DFT results

formula & symmetry & theory & result \\
\hline
NbP & #109 & PET-MAD-S 1.6 (machine-learned potential) & cell volume V (8 atoms) 127.8 Å³; volume per atom 15.98 Å³ \\
Ti$_{15}$VO$_{24}$ & #1 & HSE06 & cell volume V 425.6 Å³; number of formula units Z 1 \\
CaMg4Cd2 & P42/mnm & r2SCAN & cell volume V (Z = 2) 342.9 Å³; volume per atom 24.49 Å³ \\
Co4AuAl5 & P4/mmm & r2SCAN & cell volume V 123.4 Å³; number of atoms in the cell 10; volume per atom 12.34 Å³ \\
Cs$_{2}$LiIrCl$_{6}$ & #225 & PET-MAD-S 1.6 (machine-learned potential) & cell volume V 1028 Å³; number of atoms in the cell 40 \\
VO & #63 & r2SCAN & cell volume V (8 atoms) 77.44 Å³; volume per atom 9.680 Å³ \\
Hf$_{3}$TiN$_{4}$ & #139 & r2SCAN & cell volume V 178.5 Å³; number of formula units Z 2 \\
α-V$_{2}$C & - & vdW-DF-cx & cell volume V (12 atoms) 128.2 Å³ \\